DFT results

r2SCAN+D3(BJ) gives monoclinic Ba$_{4}$RhAsBrCl [P2/m, no. 10] a lowest optical phonon at the zone centre (negative if imaginary) of 29.34 cm⁻¹.